When ZnRh2Ca2 (Immm, no. 71) is calculated with r²SCAN, the ΔE_hull is 0.0 meV atom⁻¹, the cohesive energy is 3.79 eV/atom, the electronic DOS g(EF) is 0.43 per eV per atom, the unenhanced Sommerfeld coefficient γ is 5.10 mJ/(mol K²) and the crystallographic density Dx is 5.82 g/cm^3. We ran r²SCAN+rVV10 on Nb2TiSe2S4 (R3m, no. 160) and found that its ΔE_hull is 78 meV atom⁻¹, its cohesive energy is 5.21 eV/atom, its electronic DOS g(EF) is 0.33 per eV per atom, its unenhanced Sommerfeld coefficient γ is 6.93 mJ/(mol K²) and its crystallographic density Dx is 4.65 g/cm^3. We ran r²SCAN on Ni2CuGa2 (P4/mbm) and found that its ΔE_hull is 96 meV atom⁻¹, its cohesive energy is 4.00 eV/atom, its electronic DOS g(EF) is 0.41 per eV per atom, its unenhanced Sommerfeld coefficient γ is 4.90 mJ/(mol K²) and its crystallographic density Dx is 8.58 g/cm^3. When NbCoRhIr (Pmmm) is calculated with r²SCAN, the ΔE_hull is 22 meV atom⁻¹, the cohesive energy is 6.36 eV/atom, the electronic DOS g(EF) is 0.52 per eV per atom, the unenhanced Sommerfeld coefficient γ is 4.88 mJ/(mol K²), the crystallographic density Dx is 13.25 g/cm^3 and the formation energy with SOC is -0.433 eV/atom. When PtNi3V (Cm, no. 8) is calculated with r²SCAN, the ΔE_hull is 51 meV atom⁻¹, the cohesive energy is 5.12 eV/atom, the electronic DOS g(EF) is 1.07 per eV per atom, the unenhanced Sommerfeld coefficient γ is 12.60 mJ/(mol K²), the crystallographic density Dx is 11.78 g/cm^3 and the formation energy with SOC is -0.255 eV/atom. We ran r²SCAN on PdNb2Ti (F-43m, no. 216) and found that its ΔE_hull is 112 meV atom⁻¹, its cohesive energy is 5.58 eV/atom, its electronic DOS g(EF) is 0.54 per eV per atom, its unenhanced Sommerfeld coefficient γ is 5.08 mJ/(mol K²) and its crystallographic density Dx is 8.52 g/cm^3. When ZrLa7 (Fm-3m, no. 225) is calculated with r²SCAN, the ΔE_hull is 101 meV atom⁻¹, the cohesive energy is 4.05 eV/atom, the electronic DOS g(EF) is 1.60 per eV per atom, the unenhanced Sommerfeld coefficient γ is 30.16 mJ/(mol K²) and the crystallographic density Dx is 6.37 g/cm^3. We ran r²SCAN+U+rVV10 on Cr2InCs3Cl9 (P-3m1, no. 164) and found that its ΔE_hull is 34 meV atom⁻¹, its electronic DOS g(EF) is 0.10 per eV per atom, its unenhanced Sommerfeld coefficient γ is 3.3 mJ/(mol K²) and its crystallographic density Dx is 3.85 g/cm^3. When In3AgCa6 (P21/m, no. 11) is calculated with r²SCAN, the ΔE_hull is 35 meV atom⁻¹, the cohesive energy is 2.68 eV/atom, the electronic DOS g(EF) is 0.35 per eV per atom, the unenhanced Sommerfeld coefficient γ is 8.2 mJ/(mol K²) and the crystallographic density Dx is 3.90 g/cm^3. When IrTa2Ti2 (I4/mmm, no. 139) is calculated with r²SCAN, the ΔE_hull is 66 meV atom⁻¹, the cohesive energy is 6.90 eV/atom, the electronic DOS g(EF) is 0.91 per eV per atom, the unenhanced Sommerfeld coefficient γ is 10.70 mJ/(mol K²), the crystallographic density Dx is 13.18 g/cm^3 and the formation energy with SOC is -0.420 eV/atom. We ran r²SCAN on Ti2Nb6Mo (P-1) and found that its ΔE_hull is 37 meV atom⁻¹, its cohesive energy is 5.95 eV/atom, its electronic DOS g(EF) is 1.23 per eV per atom, its unenhanced Sommerfeld coefficient γ is 26.10 mJ/(mol K²) and its crystallographic density Dx is 7.90 g/cm^3. We ran r²SCAN+rVV10 on Pa2CeNa3Se6 (C2/m, no. 12) and found that its ΔE_hull is 39 meV atom⁻¹, its cohesive energy is 4.77 eV/atom, its electronic DOS g(EF) is 0.31 per eV per atom, its unenhanced Sommerfeld coefficient γ is 8.8 mJ/(mol K²), its crystallographic density Dx is 6.03 g/cm^3 and its formation energy with SOC is -1.622 eV/atom. We ran r²SCAN+rVV10 on Sr2GeSbAs (P21/m) and found that its ΔE_hull is 103 meV atom⁻¹, its cohesive energy is 3.66 eV/atom, its electronic DOS g(EF) is 0.12 per eV per atom, its unenhanced Sommerfeld coefficient γ is 1.40 mJ/(mol K²), its crystallographic density Dx is 4.69 g/cm^3 and its formation energy with SOC is -0.900 eV/atom. We ran r²SCAN on Ga3ZnCu4Sc2 (P-4m2, no. 115) and found that its ΔE_hull is 81 meV atom⁻¹, its cohesive energy is 3.69 eV/atom, its electronic DOS g(EF) is 0.57 per eV per atom, its unenhanced Sommerfeld coefficient γ is 13.6 mJ/(mol K²) and its crystallographic density Dx is 6.61 g/cm^3. We ran r²SCAN on Mg4Y5Ca (P4/mmm, no. 123) and found that its ΔE_hull is 30 meV atom⁻¹, its cohesive energy is 3.01 eV/atom, its electronic DOS g(EF) is 0.90 per eV per atom, its unenhanced Sommerfeld coefficient γ is 21.3 mJ/(mol K²) and its crystallographic density Dx is 3.25 g/cm^3. When BaCoZn3 (Pm-3m) is calculated with r²SCAN, the ΔE_hull is 132 meV atom⁻¹, the cohesive energy is 2.30 eV/atom, the electronic DOS g(EF) is 0.55 per eV per atom, the unenhanced Sommerfeld coefficient γ is 6.50 mJ/(mol K²) and the crystallographic density Dx is 6.18 g/cm^3. When Cu2AgTeSe (P21/m, no. 11) is calculated with r²SCAN, the ΔE_hull is 44 meV atom⁻¹, the cohesive energy is 3.19 eV/atom, the electronic DOS g(EF) is 0.41 per eV per atom, the unenhanced Sommerfeld coefficient γ is 4.85 mJ/(mol K²), the crystallographic density Dx is 7.01 g/cm^3 and the formation energy with SOC is -0.098 eV/atom. We ran r²SCAN on Ga2AuNi3 (P4/mmm, no. 123) and found that its ΔE_hull is 60 meV atom⁻¹, its cohesive energy is 4.09 eV/atom, its electronic DOS g(EF) is 0.46 per eV per atom, its unenhanced Sommerfeld coefficient γ is 6.48 mJ/(mol K²), its crystallographic density Dx is 11.28 g/cm^3 and its formation energy with SOC is -0.254 eV/atom. We ran r²SCAN on Ti5WSn2 (I4/mmm) and found that its ΔE_hull is 67 meV atom⁻¹, its cohesive energy is 4.99 eV/atom, its electronic DOS g(EF) is 0.81 per eV per atom, its unenhanced Sommerfeld coefficient γ is 15.28 mJ/(mol K²), its crystallographic density Dx is 7.81 g/cm^3 and its formation energy with SOC is -0.248 eV/atom. We ran r²SCAN on Co9Mn2Sc (R-3m, no. 166) and found that its ΔE_hull is 57 meV atom⁻¹, its cohesive energy is 4.52 eV/atom, its electronic DOS g(EF) is 0.84 per eV per atom, its unenhanced Sommerfeld coefficient γ is 23.8 mJ/(mol K²) and its crystallographic density Dx is 7.55 g/cm^3. When Fe7Ga (I4/mmm) is calculated with r²SCAN, the ΔE_hull is 3 meV atom⁻¹, the cohesive energy is 4.50 eV/atom, the electronic DOS g(EF) is 0.53 per eV per atom, the unenhanced Sommerfeld coefficient γ is 10.00 mJ/(mol K²) and the crystallographic density Dx is 8.05 g/cm^3. When Bi2Zr5 (C2/c, no. 15) is calculated with r²SCAN, the ΔE_hull is 93 meV atom⁻¹, the cohesive energy is 4.99 eV/atom, the electronic DOS g(EF) is 0.89 per eV per atom, the unenhanced Sommerfeld coefficient γ is 14.70 mJ/(mol K²), the crystallographic density Dx is 8.81 g/cm^3 and the formation energy with SOC is -0.239 eV/atom. We ran r²SCAN+rVV10 on Mo2WTe4S2 (P3m1, no. 156) and found that its ΔE_hull is 92 meV atom⁻¹, its cohesive energy is 4.48 eV/atom, its electronic DOS g(EF) is 0.06 per eV per atom, its unenhanced Sommerfeld coefficient γ is 1.26 mJ/(mol K²), its crystallographic density Dx is 7.45 g/cm^3 and its formation energy with SOC is -0.403 eV/atom. When YLaTeS (R3m, no. 160) is calculated with r²SCAN+rVV10, the ΔE_hull is 53 meV atom⁻¹, the cohesive energy is 5.56 eV/atom, the electronic DOS g(EF) is 0.14 per eV per atom, the unenhanced Sommerfeld coefficient γ is 1.32 mJ/(mol K²), the crystallographic density Dx is 5.95 g/cm^3 and the formation energy with SOC is -2.019 eV/atom. We ran r²SCAN on Ir3Ru2 (C2/c, no. 15) and found that its ΔE_hull is 17 meV atom⁻¹, its cohesive energy is 6.82 eV/atom, its electronic DOS g(EF) is 0.92 per eV per atom, its unenhanced Sommerfeld coefficient γ is 10.90 mJ/(mol K²), its crystallographic density Dx is 18.57 g/cm^3 and its formation energy with SOC is -0.037 eV/atom. We ran r²SCAN+rVV10 on InY4Te3 (Cmmm, no. 65) and found that its ΔE_hull is 19 meV atom⁻¹, its cohesive energy is 4.79 eV/atom, its electronic DOS g(EF) is 0.39 per eV per atom, its unenhanced Sommerfeld coefficient γ is 7.36 mJ/(mol K²), its crystallographic density Dx is 6.03 g/cm^3 and its formation energy with SOC is -1.342 eV/atom. We ran r²SCAN on InMg2N (R-3m, no. 166) and found that its ΔE_hull is 46 meV atom⁻¹, its cohesive energy is 3.22 eV/atom, its electronic DOS g(EF) is 0.22 per eV per atom, its unenhanced Sommerfeld coefficient γ is 2.12 mJ/(mol K²) and its crystallographic density Dx is 4.34 g/cm^3. When Ba2RhCuN (P4/mmm) is calculated with r²SCAN+rVV10, the ΔE_hull is 60 meV atom⁻¹, the cohesive energy is 4.22 eV/atom, the electronic DOS g(EF) is 0.40 per eV per atom, the unenhanced Sommerfeld coefficient γ is 4.70 mJ/(mol K²) and the crystallographic density Dx is 6.25 g/cm^3. When CuFeSb (P4/nmm, no. 129) is calculated with r²SCAN, the ΔE_hull is 45 meV atom⁻¹, the cohesive energy is 3.66 eV/atom, the electronic DOS g(EF) is 0.38 per eV per atom, the unenhanced Sommerfeld coefficient γ is 2.70 mJ/(mol K²), the crystallographic density Dx is 8.37 g/cm^3 and the formation energy with SOC is 0.048 eV/atom. We ran r²SCAN on CrWY2C3 (Cm, no. 8) and found that its ΔE_hull is 40 meV atom⁻¹, its cohesive energy is 6.43 eV/atom, its electronic DOS g(EF) is 0.42 per eV per atom, its unenhanced Sommerfeld coefficient γ is 7.00 mJ/(mol K²), its crystallographic density Dx is 7.47 g/cm^3 and its formation energy with SOC is -0.348 eV/atom. We ran r²SCAN on InAu2Sm (Fm-3m, no. 225) (remark: 4f levels left out) and found that its ΔE_hull is 0.0 meV atom⁻¹, its electronic DOS g(EF) is 0.37 per eV per atom, its unenhanced Sommerfeld coefficient γ is 3.48 mJ/(mol K²), its crystallographic density Dx is 12.62 g/cm^3 and its formation energy with SOC is -0.778 eV/atom. We ran r²SCAN+rVV10 on In2SbTe (P4/mmm, no. 123) and found that its ΔE_hull is 67 meV atom⁻¹, its cohesive energy is 2.90 eV/atom, its electronic DOS g(EF) is 0.30 per eV per atom, its unenhanced Sommerfeld coefficient γ is 2.84 mJ/(mol K²), its crystallographic density Dx is 6.98 g/cm^3 and its formation energy with SOC is -0.251 eV/atom.